First-principles data

crystal; space group; case; functional; remark; result
CoNi3Si8; Pm-3m; -; r²SCAN; -; energy of the highest-frequency phonon mode 56 meV
tetragonal ordered Hf₀.₂₅Zr₀.₇₅O₂; I4̄2m; electrons in the conduction band; r2SCAN+SOC; -; "maximum PF/τ at room temperature 7.2 ×10¹⁰ W/(m K² s); maximum PF/τ at 600 K 26 ×10¹⁰ W/(m K² s); maximum PF/τ at 900 K 43 ×10¹⁰ W/(m K² s)"
hexagonal LaPdAs; P6₃/mmc; -; r²SCAN; -; atomic volume 22.4 Å³ per atom
orthorhombic RbNa₂BO₃; Pmmn; vacancy on the sodium sublattice (VNa); r2SCAN with HSE06 band edges; further charges may be stable; "zero-phonon line energy E_ZPL for capture of an electron by the defect with charge 0 3.45 eV; Franck–Condon shift for electron capture at charge 0 1.20 eV; ⟨ħω⟩ (e⁻ capture, initial q = 0) 86 meV; HR factor S, lower limit (e⁻ capture, charge state 0) 14.0; classical barrier for nonradiative electron capture in the 0 charge state 1.06 eV; vertical emission energy for radiative electron capture by the 0 state 2.25 eV"
Im-3m V(100) on Pnma LaAsTe(101); -; -; r2SCAN+rVV10; -; "minimum interfacial distance 2.46 Å; interface dipole (ID) -0.210 eV"
pyrite-type MgSe2; Pa-3; holes; r2SCAN+SOC; -; "Seebeck coefficient S at T = 900 K and doping concentration 1e+18 cm⁻³ 747 μV/K; Seebeck coefficient S at T = 900 K and doping concentration 1e+19 cm⁻³ 548 μV/K; Seebeck coefficient S at T = 900 K and doping concentration 1e+20 cm⁻³ 350 μV/K; Seebeck coefficient S at T = 900 K and doping concentration 1e+21 cm⁻³ 156 μV/K"
monoclinic Bi₂As; C2/m; -; r2SCAN+rVV10; -; atomic volume 30.8 Å³ per atom
KAg2SbSe4; I-42m; +1% biaxial strain in the (100) plane, other dimensions held; DFT-LDA; -; density of states within about 0.2 eV of the Fermi energy 0.035 states/eV per atom
monoclinic Zr₂In; C2/m; -; r²SCAN; -; "Zr 4d partial density of states at the Fermi level per eV per Zr atom 0.60; In 5s partial density of states at the Fermi level per eV per In atom 0.020; In 5p partial density of states at the Fermi level per eV per In atom 0.24"
ZnMn3Cr8S16; R3m; -; r²SCAN; -; net spin moment 0.68 μB per atom
monoclinic Cs₂Ag₂NpTe₄; C2/m; -; HSE; -; theoretical band gap 0.70 eV
non-crystalline Ta₁₆.₃Nb₈.₇Ge₄.₁O₇₀.₈; -; -; r2SCAN+rVV10; a learned potential made the glass; mass per unit volume 6.06 g cm⁻³
cubic YPt₃(111)/monoclinic Ta₂O₅(100); -; -; r2SCAN+rVV10; this method failed a lab check: work of separation; work of separation 1.39 J m-2
cubic VMn₃C; Pm3̄m; double counting: fixed, bands: r2scan, kelvin: 600; r2SCAN+DMFT at 600 K with a fixed double counting, paramagnetic; -; "DMFT gap in the paramagnetic phase 0.0 eV; largest equal-time local moment along one axis in DMFT 2.21 Bohr magnetons"
orthorhombic VOBr₂; Immm; -; r2SCAN+U+rVV10; -; theoretical band gap 0.36 eV
orthorhombic RbI₂Br₄; Fddd; -; r2SCAN+rVV10; -; "colour parameter L* 45; CIELAB red-green coordinate a* 6; b* 3; C* 7"
hexagonal Hf₄InC₂Se; P6̄m2; -; r²SCAN; -; theoretical band-gap energy (incl. SOC) 0.00 eV
hexagonal Gd₂O₂S; -; -; r2SCAN+SOC; -; net spin moment 2.79 μB per atom
tetragonal Mg₂Cu₂AgZn₅; P4/mbm; -; r²SCAN; -; "free-carrier plasma frequency 5.94 eV; RMS Fermi velocity 8.23 ×10⁵ m/s; ρ·λ 12.7 ×10⁻¹⁶ Ω m²; minimum plasma energy ħω_p 5.55 eV; ħω_p (max) 6.66 eV; product of resistivity and electron mean free path along the most favourable axis 10.7 ×10⁻¹⁶ Ω m²"
orthorhombic Y₂ScZn₂; Immm; -; r²SCAN; -; "free-carrier plasma energy without interband screening 3.32 eV; smallest principal Drude plasma energy ħω_p 2.26 eV; lowest plasmon energy 12.80 eV; LSPR quality factor −ε′/ε″ (λ = 633 nm) 0.30; solar absorptance of an opaque sample 44 %; light transmittance τ_v of a 10 nm layer 40 %"
hexagonal Sc₂GeTe; P6₃/mmc; -; DFT-LDA; -; theoretical band gap 0.00 eV
orthorhombic ZnAlON; Pmc2₁; -; r²SCAN; -; "shear modulus μ 79.4 GPa; Young's modulus 206 GPa; Poisson's coefficient ν 0.30; theoretical density 4.61 g cm⁻³; hydrostatic bulk modulus 172 GPa; A^U 0.13"
cubic Nb₃Se; Pm3̄n; -; GFN1-xTB (tight binding); -; theoretical band gap 0.00 eV
cubic Ca₂PdAu; Fm3̄m; under biaxial strain of +0.5% in the (110) plane; r²SCAN; -; minimum optical phonon frequency ω_min at the Γ point (imaginary modes negative) 51.35 cm-1